{"compound": "Gd₂CI", "space_group": "P6₃/mmc", "method": "r2SCAN", "cell volume V (Z = 2) [Å³]": 188.7}
{"compound": "Zr₂RuN", "space_group": "Immm", "method": "MACE-MPA-0 (machine-learned potential)", "conventional cell volume [Å³]": 130.6, "number of atoms in the cell": 8, "volume per atom [Å³]": 16.32}
{"compound": "Al₂CO", "space_group": "P-4m2", "method": "r2SCAN", "cell volume (Z = 1) [Å³]": 44.26}
{"compound": "In₂Pd₂MgBa", "space_group": "P-3m1", "method": "LDA", "unit cell volume (Z = 1) [Å³]": 140.4, "volume per atom [Å³]": 23.40}